Simulation summary

formula, space group, case, theory, γ [mJ/(mol K²)]
α-IrV, -, -, PBEsol+DMFT, 4.724
Ta2NbGe2, P4/mbm, "(100) surface, 10.2 Å film", PBEsol+DMFT, 6.550